Computed values

Crystal & Symmetry & System & Functional & Remark & Magnetic moment [μB/atom] & measured \\
\hline
Mg2Sc2O5 & P-1 & - & DFT-r2SCAN & - & 0.00 & - \\
Ir$_2$CrGe & I4/mmm, No. 139 & - & DFT-r2SCAN & - & 0.00 & - \\
CoPd$_3$ & P4/nmm, No. 129 & - & DFT-HSE06 & - & 0.81 & CoPd3 (phase not stated): saturation moment per atom = 0.84 μB \\
Co2TeSeBr2 & Pmm2 & - & r2SCAN+rVV10 & - & 0.00 & - \\
MnFeOs$_3$ & Cmcm, No. 63 & - & DFT-r2SCAN & - & 0.00 & - \\
MnPS$_3$ & C2/m, No. 12 & - & r2SCANh & in its own antiferromagnetic order & 0.00 & - \\
Ti6MnGe & P-4m2 & - & DFT-r2SCAN & - & 0.05 & - \\
CuWNO$_6$ & P2$_1$/c, No. 14 & - & r2SCAN+rVV10 & - & 0.03 & - \\
Y3TeO7 & Cmcm & - & DFT-r2SCAN & - & 0.00 & - \\
Co3Al2 & R-3m & +1.6% uniaxial strain along [0001], other dimensions held & DFT-PBEsol & - & 0.52 & - \\
Nb$_3$Te$_2$ & I4/mmm, No. 139 & - & vdW-DF-cx & - & 0.00 & - \\
CTeO$_5$ & C2/c, No. 15 & - & r2SCAN+rVV10 & - & 0.00 & - \\
Ba2CoB6O12 & R-3 & - & r2SCAN+U & - & 0.14 & - \\
Ni$_2$PdCu$_5$ & C2/m, No. 12 & - & DFT-r2SCAN & - & 0.00 & - \\
RbFe$_6$Co$_{14}$Ga$_{10}$ & P$\bar{4}$m2, No. 115 & - & DFT-r2SCAN & the magnetic order is undecided & 1.11 & - \\
LaTa$_5$N$_4$ & C2/m, No. 12 & - & DFT-r2SCAN & - & 0.00 & - \\
NiAu$_2$InO$_6$ & C2/c, No. 15 & - & r2SCAN+U & - & 0.00 & - \\
ScCrTeO$_6$ & P321, No. 150 & - & DFT-r2SCAN & the magnetic order is undecided & 0.11 & - \\
Sc$_2$CoCuC & P4/mmm, No. 123 & - & DFT-r2SCAN & - & 0.00 & - \\
TiO(SO$_4$) & Pnma, No. 62 & - & DFT-r2SCAN & - & 0.00 & - \\
C$_{17}$H$_{11}$Cl$_2$CuN$_3$ & P$\bar{1}$, No. 2 & - & r2SCAN+rVV10 & - & 0.00 & - \\
ZnCrTeO$_6$ & P$\bar{3}$1c, No. 163 & - & DFT-r2SCAN & - & 0.22 & - \\
Mn4NiSi5 & P212121 & - & DFT-r2SCAN & - & 0.72 & - \\
C14 TiMn$_2$ & - & - & DFT-r2SCAN & - & 0.00 & - \\